DFT (r2SCAN) predicts that Au3GaSn2 (I4/mmm) has a closest Au–Ga contact distance of 2.61 Å and a closest Au–Sn contact distance of 2.79 Å. r²SCAN shifted to the HSE06 gap gives CdCsO4P (P2_1) a RI at 589 nm (41° from the c axis) of 1.65, an index of refraction for b-polarized light (589 nm) of 1.66 and a principal refractive index at 589 nm (40° from a) of 1.66. DFT (r2SCAN) gives C(i) diffusion in zinc-blende SeZn (charge state 0, unpaired electrons: 2) (remark: If the spin changes on the way, to 0 unpaired electrons, the barrier in r2SCAN could be as low as 0.99 eV; If the spin changes on the way, to 0 unpaired electrons, the barrier in HSE06 could be as low as 0.88 eV; In r2SCAN, in the smaller cell, this record's own spin lies at only 0.86 eV at the highest saddle of the path with 0 unpaired electrons; this method missed its lab check) a migration energy barrier for 3D percolation of 1.39 eV. PBEsol+DMFT gives CuO3Sr2 (Immm) a highest long-lived on-site d-electron moment in the paramagnetic (PM) phase of 0.139 μB, a largest equal-time local magnetic moment of any d shell of 0.760 μB and a quasiparticle mass renormalisation of 1.612. r²SCAN+rVV10 gives RbRuH2Cl8 (P-1) a V/N of 23.0 Å³/atom. DFT (r2SCAN) predicts that InO3Ta (C2/m) has an elastic stiffness constant C46 of 10.9 GPa. DFT (r2SCAN) gives AsErSe (Pnma) (600 K) (remark: metallic, and in good metals electrons carry most of the heat; the lattice part leaves out scattering by electrons, so may be too high) a phonon thermal conductivity of 2.7 W/m·K, an isotopically pure κph of 2.7 W/m·K, a κ_lat (grain size 100 nm) of 2.3 W/m·K, a phononic thermal diffusivity of 1.4 mm²/s, a volumetric specific heat at constant volume of 1.89 MJ/(m³ K) and a heat-capacity-weighted anharmonic linewidth-to-frequency ratio in percent of 1.8. HISS gives a (010) surface slab of Ge3O4 (t ≈ 12 Å, outermost O atoms replaced with S) an EA of 3.79 eV.